Calculated properties

FrK3Cl4 (Cmmm) / r²SCAN+SOC / mean electron effective mass 0.43 m_e
CsMgMnCl6 (C2) / r²SCAN+U+rVV10 / mean electron effective mass 8.70 m_e
Ca2Hf7O16 (R-3) / DFT (r2SCAN) / mean electron effective mass 4.70 m_e
SrPaBr6 (C2/c) / r²SCAN+rVV10 / mean electron effective mass 45.00 m_e
AgCNS (C2/c), uniaxial strain ∥ [100]: -1.5% / DFT (PBEsol) (remark: doubtful: it relaxed to a cell whose proportions differ from the given one's by over 8%) / mean electron effective mass 0.52 m_e
Ga2Ge2O7 (C2/m) / MGGAC / mean electron effective mass 0.29 m_e
magnesium zirconium trioxide (Pnma) / DFT (r2SCAN) / mean electron effective mass 1.40 m_e
BiScMoO6 (P-31c) / DFT (r2SCAN) / mean electron effective mass 0.78 m_e